AcGe3 in R-3m; r²SCAN; B_0: 64 GPa
La4MgGa3 in P4/mmm; r²SCAN; mean Bader effective charge Q_B of La: 1.09 e; mean Bader effective charge Q_B of Mg: -0.14 e; mean Bader effective charge Q_B of Ga: -1.40 e
SrPuRuO6 in P-31c; r²SCAN; net magnetization: 0.00 μB/atom
CsLaMnCl6 in P312; r²SCAN+U+rVV10; effective hole mass parallel to the ab plane: 19 m_e; hole effective mass along c: 15 m_e
Pd8Si in I4/mmm, (301) surface; r²SCAN; r²SCAN adsorption energy of CO: -2.028 eV
ZrTa in P4/nmm; r²SCAN; reflectivity (450 nm): 48 %; reflectivity (550 nm): 52 %; reflectivity (633 nm): 64 %; reflectivity (650 nm): 66 %
Cs2HoTmO4 in P-3m1; r²SCAN; electron density-of-states effective mass: 1.2 m_e; effective density of states in the conduction band at 300 K: 3.2e+19 cm^-3; CB1–CB2 separation: 0.31 eV
ordered AuIn1.5Ga4.5 in Immm; r²SCAN; volume-normalised absorption cross-section of a small spherical particle in water over 400–700 nm: 5.9 μm²/μm³; volume-normalised absorption cross-section of a small spherical particle in water over 700–1350 nm: 1.7 μm²/μm³